Calculated properties

At the r2SCAN+U level, the lithium thallium cerium bromide LiTl$_{2}$CeBr$_{6}$ in P2$_{1}$/c, monoclinic shows a calculated least direct gap of 2.12 eV and a calculated band gap with spin-orbit coupling of 2.05 eV.
According to HSE06, BaGa2As2O7 in R32 has a calculated least direct gap of 5.55 eV and a calculated band gap with spin-orbit coupling of 5.40 eV.